Calculated properties

Formula & Space group & Theory & Result \\
\hline
Ba2Hg3Sn & Cm, no. 8 & r2SCAN & bare intraband plasma frequency ħω_p 2.39 eV; smallest principal Drude plasma energy ħω_p 1.81 eV; ħω of the lowest plasmon 8.68 eV; −ε1/ε2 at 633 nm 0.08; fraction of incident sunlight absorbed by an opaque specimen 46 %; luminous transmittance of a 10 nm thick film 26 % \\
HfZrCu2 & P4/mmm, no. 123 & r2SCAN & bare intraband plasma frequency ħω_p 4.16 eV; smallest principal Drude plasma energy ħω_p 3.30 eV; ħω of the lowest plasmon 14.18 eV; −ε1/ε2 at 633 nm 0.14; fraction of incident sunlight absorbed by an opaque specimen 43 %; luminous transmittance of a 10 nm thick film 31 % \\
La3ZnSn & C2/m, no. 12 & r2SCAN & bare intraband plasma frequency ħω_p 2.16 eV; smallest principal Drude plasma energy ħω_p 1.89 eV; ħω of the lowest plasmon 11.94 eV; −ε1/ε2 at 633 nm 0.12; fraction of incident sunlight absorbed by an opaque specimen 42 %; luminous transmittance of a 10 nm thick film 23 % \\
LiYGa4 & P-6m2, no. 187 & r2SCAN & bare intraband plasma frequency ħω_p 1.80 eV; smallest principal Drude plasma energy ħω_p 1.66 eV; ħω of the lowest plasmon 14.04 eV; fraction of incident sunlight absorbed by an opaque specimen 42 %; luminous transmittance of a 10 nm thick film 14 %; hyperbolic window width 0.00 eV \\
CaLaPtGa & Amm2, no. 38 & r2SCAN & bare intraband plasma frequency ħω_p 3.30 eV; smallest principal Drude plasma energy ħω_p 2.72 eV; ħω of the lowest plasmon 12.31 eV; −ε1/ε2 at 633 nm 0.63; fraction of incident sunlight absorbed by an opaque specimen 40 %; luminous transmittance of a 10 nm thick film 41 % \\
MgGa2Sn2 & P4/mbm, no. 127 & r2SCAN & bare intraband plasma frequency ħω_p 7.44 eV; smallest principal Drude plasma energy ħω_p 6.86 eV; ħω of the lowest plasmon 13.36 eV; −ε1/ε2 at 633 nm 1.2; fraction of incident sunlight absorbed by an opaque specimen 15 %; luminous transmittance of a 10 nm thick film 10 % \\
ScRu4ZnGa2 & P4/mmm, no. 123 & r2SCAN & bare intraband plasma frequency ħω_p 5.07 eV; smallest principal Drude plasma energy ħω_p 4.69 eV; ħω of the lowest plasmon 19.03 eV; −ε1/ε2 at 633 nm 0.05; fraction of incident sunlight absorbed by an opaque specimen 41 %; luminous transmittance of a 10 nm thick film 37 % \\
Pt5Cu2Ge & Pbam, no. 55 & r2SCAN & bare intraband plasma frequency ħω_p 3.95 eV; smallest principal Drude plasma energy ħω_p 3.59 eV; −ε1/ε2 at 633 nm 0.40; fraction of incident sunlight absorbed by an opaque specimen 34 %; luminous transmittance of a 10 nm thick film 24 %; hyperbolic window width 0.00 eV \\